{"formula": "Sr3As2", "sg": "P-3m1, #164", "xc": "WC", "remark": "doubtful: it relaxed to a cell whose proportions differ from the given one's by over 8%", "unit-cell volume [Å³]": 162.6, "number of atoms in the cell": 5}
{"formula": "Ge7SSe5Te", "sg": "R3m, #160", "xc": "PET-OMAD-S (machine-learned potential)", "unit-cell volume (hexagonal axes) [Å³]": 932.2, "number of atoms in the cell": 42}
{"formula": "SrSn3", "sg": "Pm-3m, #221", "xc": "SevenNet-l3i5 (machine-learned potential)", "unit-cell volume [Å³]": 115.4, "number of atoms in the cell": 4, "volume per atom [Å³]": 28.84}
{"formula": "Ga4Al2N5P", "sg": "Cm, #8", "xc": "r²SCAN", "unit-cell volume [Å³]": 298.1, "number of formula units Z": 2, "volume per atom [Å³]": 12.42}
{"formula": "ZrNbMo2Ge2", "sg": "Pmn21", "xc": "HISS", "unit-cell volume (12 atoms) [Å³]": 197.2, "volume per atom [Å³]": 16.44}
{"formula": "Mn2Pd3Au6", "sg": "C2/m", "xc": "PET-OMat-S (machine-learned potential)", "unit-cell volume [Å³]": 364.9, "number of formula units Z": 2}
{"formula": "HgTe", "sg": "F-43m", "xc": "PBEsol", "unit-cell volume [Å³]": 276.2, "number of formula units Z": 4}
{"formula": "MgMn22B6", "sg": "Fm-3m, #225", "xc": "r²SCAN", "unit-cell volume (116 atoms) [Å³]": 1291, "volume per atom [Å³]": 11.13}
{"formula": "Ba2TeS", "sg": "P4/mmm, #123", "xc": "r²SCAN", "unit-cell volume [Å³]": 155.8, "number of formula units Z": 1}
{"formula": "SnHg2Cd2S5", "sg": "Imm2, #44", "xc": "PET-OMAD-S (machine-learned potential)", "unit-cell volume (Z = 2) [Å³]": 529.7, "volume per atom [Å³]": 26.48}
{"formula": "Sr2MgSb2", "sg": "Cmc21, #36", "xc": "WC", "unit-cell volume [Å³]": 667.7, "number of formula units Z": 4, "volume per atom [Å³]": 33.39}
{"formula": "Si2GeO6", "sg": "C2, #5", "xc": "rigid-ion Morse (force field)", "unit-cell volume [Å³]": 247.4, "number of atoms in the cell": 18}
{"formula": "MoS3", "sg": "Imma, #74", "xc": "r2SCAN+SOC", "unit-cell volume [Å³]": 309.0, "number of atoms in the cell": 16}
{"formula": "ordered ZnSe0.2Te0.8", "sg": "R3m, #160", "xc": "Stillinger-Weber (force field)", "unit-cell volume (hexagonal axes) [Å³]": 815.9, "number of atoms in the cell": 30}
{"formula": "Zr6WPt", "sg": "I4/mmm", "xc": "GAM", "unit-cell volume (Z = 2) [Å³]": 337.7}
{"formula": "CaScTaPt2", "sg": "I-4m2, #119", "xc": "HISS", "unit-cell volume [Å³]": 214.7, "number of atoms in the cell": 10}